1. CsCl-type cobalt aluminide: AM05 cell volume 22.47 Å³, number of formula units Z 1
2. CuLu₃Sb₂Te₂ (space group No. 115): PBEsol cell volume (8 atoms) 276.7 Å³